DFT results

monoclinic Tl2CuCdScTe4 (No. 12) was studied in AMSET without the carriers' screening of phonons (r2SCAN's bands fitted to HSE06's, with spin-orbit coupling), where its Fröhlich scattering fraction for holes in the impurity-free crystal at 600 K equals 98 %, its p-type power factor anisotropy at 600 K (AMSET, best-axis peak over worst-axis value at the same doping) equals 28.0, its p-type PF_max (AMSET, best axis, 600 K) equals 15.8 μW/(cm K²), its AMSET-predicted p-type electrical conductivity at a carrier density of 10¹⁹ cm⁻³ and T = 600 K equals 11 S/cm and its hole mobility at p = 10¹⁹ cm⁻³ and 600 K (AMSET) equals 7 cm2/V·s.